Calculated properties

r²SCAN+rVV10 run on Ge4SeTe3 (Pm), -1.6% uniaxial strain along [100] finished: distance from tellurium to the furthest atom in its first coordination sphere = 3.313 angstrom, mean ε_trans = 0.334 %